DFT results

CaZn<sub>2</sub>Ga<sub>2</sub> (space group I4/mmm) by r²SCAN → magnitude of C<sub>Q</sub>(Zn) 5.05 MHz, max. NQR freq. (Zn) 1.51 MHz, main component V<sub>zz</sub> of the EFG tensor at Ga -0.21 ×10²¹ V/m², asymmetry parameter of the electric field gradient at Ga 0.00, magnitude of C<sub>Q</sub>(Ga) 0.856 MHz, max. NQR freq. (Ga) 0.428 MHz
WTiSi<sub>2</sub>C<sub>4</sub> (space group P3m1) by HSE06 → electronic DOS in a window of about ±0.4 eV centered on the Fermi energy 0.218 states/eV per atom
Ba<sub>3</sub>V<sub>2</sub>O<sub>7</sub> (space group I4/mmm) by r²SCAN+U → calculated E<sub>g</sub> (direct) 0.77 eV
BaPbF<sub>4</sub> (space group P4/mmm) by r²SCAN shifted to the HSE06 gap → static refractive index n(0) 1.65, high-frequency dielectric constant 2.72, real refractive index (589 nm) 1.67, long-wavelength Δn 0.003, birefringence at 589 nm 0.004, Abbe coefficient 49
AgAu5Ga2Bi2 (space group P3m1) by PBEsol → volume 22 Å^3/atom
GdCuO<sub>3</sub> (space group Pnma) by r²SCAN → mean Gd spin moment together with the spin it induces in its surroundings 7 μ_B
KRuO<sub>3</sub> (space group Pm-3m) by r²SCAN → bulk modulus B 193 GPa
AgCu<sub>2</sub>PS<sub>4</sub> (space group Pmn2<sub>1</sub>), native S interstitial, growth conditions most conducive to defect formation by r²SCAN with HSE06 band edges → formation energy at the VBM for charge state +1 1.34 eV, formation energy at the VBM for charge state 0 1.99 eV, formation energy at the VBM for charge state -1 4.07 eV, formation energy at the VBM for charge state -2 5.84 eV
Ba₃ZnIrO₆ (space group C2/c, No. 15) by r²SCAN (remark: In frozen waves, with the same functional and other k-points, the mode nearest to the one at 584 cm⁻¹ lies at 546, so that frequency is doubtful) → Δa/a (%) per 1% ΔV/V 0.21, percent change in lattice parameter b per 1% change in volume 0.24, per cent change in c-axis length for a unit-cell volume change of 1 per cent 0.55
AcBiV2O8 (space group I-4m2) by r²SCAN → electron eff. mass (ab plane) 3.9 m_0, electron effective mass along [001] 0.79 m_0
Zn<sub>3</sub>Ga<sub>3</sub>Al<sub>2</sub> (space group P-1) by r²SCAN → interband ε<sub>2</sub> at 3 eV 9.3, interband ε<sub>2</sub> at 5 eV 1.6
LaInTeO<sub>6</sub> (space group P-31c), (0001)-oriented surface, top layer half a plane of La, then 3 O, from the bulk band edges by HSE06 → surface electron affinity χ 1.3 eV